Simulation summary

crystal & symmetry & functional & E_form [eV/atom] \\
\hline
MgAgLaSe3 & No. 12 & r2SCAN+rVV10 & -1.45 \\
PdSbS & Pca21 & r2SCAN & -0.42 \\
ZrNaKCl6 & No. 163 & r2SCAN+rVV10 & -2.23 \\
C24H20N2O10 & No. 1 & r2SCAN+rVV10 & -0.39 \\
C12H18BrNO3 & No. 4 & r2SCAN+rVV10 & -0.27 \\
LaMg5Ga2 & Immm & PET-OMAD-S (machine-learned potential) & -0.25 \\
InSc2Y2N5 & No. 160 & PET-OMat-S (machine-learned potential) & -1.41 \\
Ga2Mg2PN5 & No. 8 & r2SCAN+rVV10 & -0.97 \\